DFT (r2SCAN) gives Nb5Ge3B [Pnma] a conventional cell volume of 565.2 Å³ and a number of atoms in the cell of 36.
r²SCAN+U+rVV10 gives CuSnN2H12O6 [P-1] a conventional cell volume (22 atoms) of 165.9 Å³.
r²SCAN+SOC gives Sc3InY2N6 [P3m1] a conventional cell volume of 151.9 Å³ and a number of formula units Z of 1.
PET-MAD-S 1.6+D3(BJ) (machine-learned potential) gives Al2Se2S [Cm] a conventional cell volume (20 atoms) of 432.8 Å³ and a volume per atom of 21.64 Å³.
DFT (r2SCAN) gives Al5FeHf [P4/mmm] a conventional cell volume (Z = 1) of 110.8 Å³.
DFT (r2SCAN) gives Ti4ScS8 [R-3m] a conventional cell volume (hexagonal axes) of 739.4 Å³, a number of formula units Z of 3 and a volume per atom of 18.96 Å³.
DFT (PBEsol) gives CoNiCuAl3 [Cmcm] a conventional cell volume of 291.9 Å³ and a number of atoms in the cell of 24.
DFT (r2SCAN) gives CaAuP [P-6m2] a conventional cell volume of 63.00 Å³ and a number of formula units Z of 1.
DFT (r2SCAN) gives Zn2Ru4Si3 [R-3m] a conventional cell volume (hexagonal axes, Z = 3) of 370.2 Å³.
DFT (r2SCAN) gives V3TiS4 [P-3m1] a conventional cell volume (8 atoms) of 126.4 Å³ and a volume per atom of 15.80 Å³.
PBEsol+D3(BJ) predicts that In4MgAgLa [P4/mmm] has a conventional cell volume of 164.4 Å³, a number of atoms in the cell of 7 and a volume per atom of 23.49 Å³.
PBE+D3(BJ) predicts that In2Na2O3Se [Imm2] has a conventional cell volume of 264.6 Å³, a number of formula units Z of 2 and a volume per atom of 16.54 Å³.
r²SCAN+rVV10 gives BaYAgTe3 [C2/m] a conventional cell volume (24 atoms) of 793.4 Å³.
DFT (r2SCAN) predicts that CrY2O6 [I-42m] has a conventional cell volume (18 atoms) of 243.4 Å³.
rev-vdW-DF2 gives LaPdAl3 [I4mm] a conventional cell volume (10 atoms) of 203.6 Å³ and a volume per atom of 20.36 Å³.
MACE-MPA-0 (machine-learned potential) predicts that Bi2Zn3 [Pn-3m] has a conventional cell volume (10 atoms) of 283.0 Å³.